Ca2MgMoO6 (space group P21/c) / r2SCAN meta-GGA / electron Fröhlich coupling constant: 3.12 / binding energy of the electron polaron: 251 meV / effective LO phonon energy ħω_LO: 77 meV
α-zinc thioaluminate / r2SCAN meta-GGA / electron Fröhlich coupling constant: 0.814 / binding energy of the electron polaron: 44 meV / conduction-band polaron mass: 0.49 mₑ / effective LO phonon energy ħω_LO: 53 meV
paracelsian (barium aluminosilicate) / r2SCAN meta-GGA / electron Fröhlich coupling constant: 3.01 / binding energy of the electron polaron: 161 meV / conduction-band polaron mass: 0.90 mₑ / hole Fröhlich coupling constant: 19.3 / effective LO phonon energy ħω_LO: 51 meV
Mo$_2$SmTlO$_8$ (space group P4/nnc) / r2SCAN meta-GGA / electron Fröhlich coupling constant: 4.60 / binding energy of the electron polaron: 165 meV / conduction-band polaron mass: 4.1 mₑ / hole Fröhlich coupling constant: 6.36 / effective LO phonon energy ħω_LO: 34 meV
CaSbF$_5$ (space group P2$_1$/c) / r2SCAN meta-GGA / electron Fröhlich coupling constant: 4.83 / binding energy of the electron polaron: 261 meV / conduction-band polaron mass: 3.4 mₑ / hole Fröhlich coupling constant: 8.82 / effective LO phonon energy ħω_LO: 50 meV
La2Ag2O2TeSe (space group P4mm) / r2SCAN meta-GGA / electron Fröhlich coupling constant: 1.07 / binding energy of the electron polaron: 36 meV / conduction-band polaron mass: 0.37 mₑ / hole Fröhlich coupling constant: 1.64 / polaron binding energy E$_p$ (holes): 57 meV / hole effective mass including the polaron correction: 0.80 mₑ
Mg$_2$Ag$_3$SbO$_6$ (space group P3$_1$12) / r2SCAN meta-GGA / electron Fröhlich coupling constant: 0.868 / binding energy of the electron polaron: 55 meV / conduction-band polaron mass: 0.52 mₑ / effective LO phonon energy ħω_LO: 64 meV
ZnGeSe$_2$ (space group P3m1) / r2SCAN+rVV10 and r2SCAN / electron Fröhlich coupling constant: 0.744 / binding energy of the electron polaron: 16 meV / conduction-band polaron mass: 0.33 mₑ / hole Fröhlich coupling constant: 1.12 / polaron binding energy E$_p$ (holes): 25 meV / hole effective mass including the polaron correction: 0.76 mₑ